[PET-MAD scaled to r2SCAN, in a cluster expansion on structures that the potential relaxed and DFT didn't] trigonal PtCuKS3 (P-31m), pair: Cu Pt (remark: or higher): order–disorder Tc (MLIP cluster expansion, rescaled to DFT) = 4000 K, onset temperature of the fully disordered phase (DFT-scaled ML-potential cluster expansion) = 4000 K